We ran SevenNet-0 (machine-learned potential) on trigonal ZnMoN2 [No. 156] and found that its highest Gamma-point phonon wavenumber of the calculated cell is 567.8 cm^-1 and its energy relative to the P63/mmc ordering is 277.1 meV atom⁻¹.
When monoclinic TeCl [No. 12] is calculated with optPBE-vdW, the highest Gamma-point phonon wavenumber of the calculated cell is 284.8 cm^-1.